| Crystal | Symmetry | Case | Theory | Remark | Result |
|---|---|---|---|---|---|
| Sr$_{2}$NO$_{6}$H$_{3}$ | P$\bar{6}$2m, no. 189 | conduction electrons | r2SCAN with spin–orbit coupling | - | maximum PF/τ at 300 K 5.4 ×10¹⁰ W/(m K² s); maximum PF/τ at 600 K 9.8 ×10¹⁰ W/(m K² s); maximum PF/τ at 900 K 12 ×10¹⁰ W/(m K² s) |
| Cu$_{2}$Bi$_{2}$O$_{2}$TeSe | P4mm, no. 99 | conduction electrons | HSE06 with spin–orbit coupling | - | maximum power factor divided by relaxation time at 600 K with a Seebeck coefficient magnitude of at least 100 μV/K 11 ×10¹⁰ W/(m K² s); maximum power factor divided by relaxation time at 900 K with a Seebeck coefficient magnitude of at least 100 μV/K 46 ×10¹⁰ W/(m K² s) |
| AgInS$_{2}$O$_{8}$ | C2/m, no. 12 | conduction electrons | r2SCAN with spin–orbit coupling | - | maximum PF/τ at 300 K 2.9 ×10¹⁰ W/(m K² s); maximum PF/τ at 600 K 8.1 ×10¹⁰ W/(m K² s); maximum PF/τ at 900 K 14 ×10¹⁰ W/(m K² s) |
| Ba$_{3}$NF$_{3}$ | P2$_{1}$/m, no. 11 | valence-band holes | r2SCAN with spin–orbit coupling | The undoped crystal's own electrons and holes change the coefficient by 10 μV/K or more up to 10¹⁸ per cm³ at 900 K, and the second set's often at heavier doping and lower temperature too. Those values hang on the gap, and on giving electrons and holes the same relaxation time. r2SCAN usually makes a gap too narrow. HSE06 gives these bands a gap of 2.27 eV | maximum PF/τ at 300 K 10 ×10¹⁰ W/(m K² s); maximum PF/τ at 600 K 17 ×10¹⁰ W/(m K² s); maximum PF/τ at 900 K 19 ×10¹⁰ W/(m K² s) |
| BiInS | C2/m | electrons | r2SCAN with spin–orbit coupling | The undoped crystal's own electrons and holes change the coefficient by 10 μV/K or more up to 10¹⁸ per cm³ at 600 K and up to 10¹⁹ at 900 K, and the second set's often at heavier doping and lower temperature too. Those values hang on the gap, and on giving electrons and holes the same relaxation time. r2SCAN usually makes a gap too narrow. HSE06 gives these bands a gap of 0.41 eV | maximum PF/τ at 300 K 4.0 ×10¹⁰ W/(m K² s); maximum PF/τ at 600 K 17 ×10¹⁰ W/(m K² s); maximum PF/τ at 900 K 35 ×10¹⁰ W/(m K² s) |
| MoSeS | P$\bar{6}$m2, no. 187 | conduction electrons | HSE06 with spin–orbit coupling | - | maximum PF/τ at 300 K 8.7 ×10¹⁰ W/(m K² s); maximum PF/τ at 600 K 16 ×10¹⁰ W/(m K² s); maximum PF/τ at 900 K 23 ×10¹⁰ W/(m K² s) |
| Bi$_{3}$LuO$_{6}$ | R$\bar{3}$, no. 148 | conduction electrons | r2SCAN with spin–orbit coupling | - | maximum PF/τ at 300 K 9.6 ×10¹⁰ W/(m K² s); maximum PF/τ at 600 K 15 ×10¹⁰ W/(m K² s); maximum PF/τ at 900 K 18 ×10¹⁰ W/(m K² s) |
| InCdPSe | R3m, no. 160 | conduction electrons | r2SCAN with spin–orbit coupling | - | maximum PF/τ at 300 K 1.1 ×10¹⁰ W/(m K² s); maximum PF/τ at 600 K 3.0 ×10¹⁰ W/(m K² s); maximum PF/τ at 900 K 5.5 ×10¹⁰ W/(m K² s) |
| CaP$_{2}$ | P2$_{1}$/c, no. 14 | valence-band holes | r2SCAN with spin–orbit coupling | The undoped crystal's own electrons and holes change the coefficient by 10 μV/K or more up to 10¹⁸ per cm³ at 900 K, and the second set's often at heavier doping and lower temperature too. Those values hang on the gap, and on giving electrons and holes the same relaxation time. r2SCAN usually makes a gap too narrow. HSE06 gives these bands a gap of 1.52 eV | maximum PF/τ at 300 K 4.5 ×10¹⁰ W/(m K² s); maximum PF/τ at 600 K 11 ×10¹⁰ W/(m K² s); maximum PF/τ at 900 K 18 ×10¹⁰ W/(m K² s) |
| Zr$_{3}$PbO$_{8}$ | I$\bar{4}$2m, no. 121 | valence-band holes | r2SCAN with spin–orbit coupling | - | maximum PF/τ at 300 K 21 ×10¹⁰ W/(m K² s); maximum PF/τ at 600 K 39 ×10¹⁰ W/(m K² s); maximum PF/τ at 900 K 46 ×10¹⁰ W/(m K² s) |
| Ga$_{2}$InSb$_{3}$ | Cc, no. 9 | conduction electrons | HSE06 with spin–orbit coupling | - | maximum power factor divided by relaxation time at 300 K with a Seebeck coefficient magnitude of at least 100 μV/K 10 ×10¹⁰ W/(m K² s) |
| SrGa2Se4 | Cccm | electrons | r2SCAN with spin–orbit coupling | - | maximum power factor divided by relaxation time at 300 K with a Seebeck coefficient magnitude of at least 100 μV/K 2.5 ×10¹⁰ W/(m K² s); maximum power factor divided by relaxation time at 600 K with a Seebeck coefficient magnitude of at least 100 μV/K 9.8 ×10¹⁰ W/(m K² s) |
| NbBr$_{4}$ | C2/m, no. 12 | conduction electrons | r2SCAN with spin–orbit coupling | The undoped crystal's own electrons and holes change the coefficient by 10 μV/K or more up to 10¹⁸ per cm³ at 900 K, and the second set's often at heavier doping and lower temperature too. Those values hang on the gap, and on giving electrons and holes the same relaxation time. r2SCAN usually makes a gap too narrow. HSE06 gives these bands a gap of 1.75 eV | maximum PF/τ at 300 K 6.0 ×10¹⁰ W/(m K² s); maximum PF/τ at 600 K 11 ×10¹⁰ W/(m K² s); maximum PF/τ at 900 K 12 ×10¹⁰ W/(m K² s) |
| SrCaHf2O6 | Imm2 | electrons | HSE06 with spin–orbit coupling | - | maximum power factor divided by relaxation time at 600 K with a Seebeck coefficient magnitude of at least 100 μV/K 12 ×10¹⁰ W/(m K² s); maximum power factor divided by relaxation time at 900 K with a Seebeck coefficient magnitude of at least 100 μV/K 30 ×10¹⁰ W/(m K² s) |
| HfSc$_{2}$MgS$_{6}$ | R3, no. 146 | conduction electrons | HSE06 with spin–orbit coupling | - | maximum PF/τ at 300 K 19 ×10¹⁰ W/(m K² s); maximum PF/τ at 600 K 41 ×10¹⁰ W/(m K² s); maximum PF/τ at 900 K 54 ×10¹⁰ W/(m K² s) |
| Ba4HfO6 | R-3c | electrons | HSE06 with spin–orbit coupling | - | maximum PF/τ at 300 K 7.6 ×10¹⁰ W/(m K² s); maximum PF/τ at 600 K 15 ×10¹⁰ W/(m K² s); maximum PF/τ at 900 K 19 ×10¹⁰ W/(m K² s) |